Li5ZrN3 [R3m] was studied in r2SCAN, where its computed bandgap energy equals 1.76 eV. TiNb2Ga [P42/mmc] was studied in r2SCAN, where its ρ equals 7.46 g/cm^3, its cohesive energy per atom equals 5.36 eV atom⁻¹ and its D(E_F) equals 1.14 per eV per atom. Within r2SCAN, Li2AgAu [Fm-3m] is found to have a heat of formation of -0.37 eV atom⁻¹. Sr2MnTeO6 [P21/c] was studied in r²SCAN+U, where its max. atomic moment equals 4.19 Bohr magnetons, its saturation magnetisation μ_0M_s equals 0.00 T and its magnetic energy difference ΔE = E_other − E_FM (lowest-energy other order) equals -28 meV per magnetic atom.